Simulation summary

DFT-r2SCAN run on LaCu4AsP2 [P4/nmm], P_{Cu}⁰, supercell of 32 atoms finished: N(E) within ~0.4 eV of EF = 0.207 states/eV per atom
DFT-HSE06 run on YSc2Zn [P4mm], V_{Zn}⁰, supercell of 32 atoms finished: N(E) within ~0.4 eV of EF = 1.030 states/eV per atom
r2SCAN+D3(BJ) run on TaPt [Pmma] finished: N(E) within ~0.4 eV of EF = 0.710 states/eV per atom
optPBE-vdW run on TiMo3S5Se3 [P3m1] finished: N(E) within ~0.4 eV of EF = 0.524 states/eV per atom
DFT-PBEsol run on Sr2Ag4Zn3In [P-4m2], V_{Zn}⁰ (4-fold site), supercell of 30 atoms (remark: doubtful: it relaxed to a cell whose proportions differ from the given one's by over 8%) finished: N(E) within ~0.4 eV of EF = 0.467 states/eV per atom
DFT-HSE06 run on ordered ScTe0.5Se0.5 [P-6m2], Se_{Te}⁰, supercell of 48 atoms finished: N(E) within ~0.4 eV of EF = 0.506 states/eV per atom
AM05 run on FeIr3 [Pm-3m] (remark: doubtful) finished: N(E) within ~0.4 eV of EF = 1.144 states/eV per atom, largest single-site spin moment (m_max) = 0.000 μB
MS-PBEl run on Ge5Se7 [C2/m], uniaxial strain ∥ [100]: +3% finished: N(E) within ~0.4 eV of EF = 0.276 states/eV per atom
DFT (LDA) run on ScCoC [P42/mmc], spin polarization neglected finished: N(E) within ~0.4 eV of EF = 0.674 states/eV per atom
DFT-PBEsol run on Ir3B2 [Fdd2], V_{Ir}⁰ (site 2 of 2), supercell of 30 atoms finished: N(E) within ~0.4 eV of EF = 0.570 states/eV per atom
DFT-r2SCAN run on Fe2Zr3Si4 [C2/m], Hf substituting for Zr (13-fold site), 1 in 9 finished: N(E) within ~0.4 eV of EF = 0.502 states/eV per atom
r2SCAN+rVV10 run on Sn2As2Se5 [P-3m1], P-3m1 ordering, 0% unlike pairs finished: N(E) within ~0.4 eV of EF = 0.385 states/eV per atom, energy measured from that of the P-3m1 ordering with an unlike-pair fraction of 29% = 31.97 meV atom⁻¹